Computed values

According to r²SCAN+rVV10, C28H20N2O4 (P-1, No. 2) has a distance to the next valence band of 0.16 eV. At the DFT (r2SCAN) level, Na4OIBr (I4mm, No. 107) shows a distance to the next valence band of 0.00 eV. According to r²SCAN+rVV10, SrSe4Br6 (P-1) has a distance to the next valence band of 0.05 eV. At the r²SCAN+rVV10 level, Rb6OTe2 (P-3m1, No. 164) shows a distance to the next valence band of 0.00 eV. According to DFT (r2SCAN), PbHF3 (P21/m) has a distance to the next valence band of 0.00 eV. According to DFT (r2SCAN), Cs2KNp3O12 (R-3m, No. 166) has a distance to the next valence band of 0.23 eV. At the r²SCAN+rVV10 level, FrRbTe5 (Cm, No. 8) shows a distance to the next valence band of 0.72 eV. At the DFT (r2SCAN) level, TlCuZrSeS2 (Cmcm) shows a distance to the next valence band of 0.33 eV. According to DFT (r2SCAN), GaAs3O9 (Cc, No. 9) has a distance to the next valence band of 0.05 eV. According to DFT (r2SCAN), Re4Ge7 (P-4c2) has a distance to the next valence band of 0.00 eV. According to DFT (r2SCAN), petzite (Ag3AuTe2) has a distance to the next valence band of 0.00 eV. According to DFT (r2SCAN), CaBi6O4(AsO4)4 (P-1, No. 2) has a distance to the next valence band of 0.01 eV. According to DFT (r2SCAN), RbNaTeO4 (P63) has a distance to the next valence band of 0.00 eV. At the r²SCAN+rVV10 level, RbLiSe (P4/nmm, No. 129) shows a distance to the next valence band of 0.00 eV. According to DFT (r2SCAN), Cs2Au2Hg (C2/c, No. 15) has a distance to the next valence band of 1.98 eV. According to r²SCAN+rVV10, C6O3N6 (P21) has a distance to the next valence band of 0.00 eV. At the DFT (r2SCAN) level, CsSb2F7 (C2/c, No. 15) shows a distance to the next valence band of 0.31 eV. At the r²SCAN+rVV10 level, Cu2CrSe4 (I-42m, No. 121) shows a distance to the next valence band of 0.06 eV. At the r²SCAN+rVV10 level, CaSn2Se3 (Immm, No. 71) shows a distance to the next valence band of 1.16 eV. According to r²SCAN+rVV10, RbMg4Sb3 (P4/mmm) has a distance to the next valence band of 0.10 eV. According to r²SCAN+rVV10, K5AsS4Br2 (Amm2, No. 38) has a distance to the next valence band of 0.07 eV. At the r²SCAN+rVV10 level, RbTlRe2O8 (P-3m1, No. 164) shows a distance to the next valence band of 0.80 eV. At the r²SCAN+rVV10 level, TlBa2DyS5 (Cmc21, No. 36) shows a distance to the next valence band of 0.00 eV. According to r²SCAN+rVV10, AlPSe2S2 (P222, No. 16) has a distance to the next valence band of 0.80 eV.